According to DFT-r2SCAN, Sc5HfN6 in C2/m has a shortest distance between two atoms of 2.222 Å.